Calculated properties

At the r²SCAN+rVV10 level, Tl3POS3 (space group #160) shows a unit-cell volume (hexagonal axes) of 566.6 Å³ and a number of atoms in the cell of 24.

According to r²SCAN+rVV10, Cu2MoTe5 (space group P2) has a unit-cell volume of 721.7 Å³ and a number of formula units Z of 3.

According to MACE-MPA-0 (machine-learned potential), Ru3Pt2Ni (space group #123) has a unit-cell volume of 83.80 Å³ and a number of atoms in the cell of 6.

At the rev-vdW-DF2 level, TaMoSe4 (space group #187) shows a unit-cell volume of 127.7 Å³ and a number of formula units Z of 1.

At the DFT (PBEsol) level, HfNbTa2C4 (space group #2) shows a unit-cell volume of 89.92 Å³ and a number of formula units Z of 1.

At the PET-OMat-S (machine-learned potential) level, BaRhPtIn2 (space group #129) shows a unit-cell volume (Z = 2) of 248.2 Å³.

According to r²SCAN+rVV10, Hg2CdCl2F4 (space group #164) has a unit-cell volume (Z = 1) of 156.1 Å³ and a volume per atom of 17.34 Å³.

At the optB86b-vdW level, LaCoIrAsP (space group #21) shows a unit-cell volume of 353.4 Å³, a number of atoms in the cell of 20 and a volume per atom of 17.67 Å³.

According to SevenNet-l3i5+D3(BJ) (machine-learned potential), LiTaO3 (space group Cmcm) has a unit-cell volume of 283.8 Å³, a number of formula units Z of 4 and a volume per atom of 14.19 Å³.

According to optB88-vdW, NbRu3 (space group P63/mmc) has a unit-cell volume of 118.6 Å³ and a number of atoms in the cell of 8.

At the r2SCAN meta-GGA level, TbCu2Al (space group #225) shows a unit-cell volume of 264.6 Å³ and a number of formula units Z of 4.

At the HSE06 hybrid DFT level, Cs2TlBiCl6 (space group Fm-3m) shows a unit-cell volume (Z = 4) of 1528 Å³ and a volume per atom of 38.19 Å³.